DFT-PBEsol predicts that LuAu₃As₂ (C2/m) (at 2.5 GPa) has a largest Lu–ligand distance in the first coordination shell of 3.467 angstrom and a relative change in volume ΔV/V0 of -2.804 %.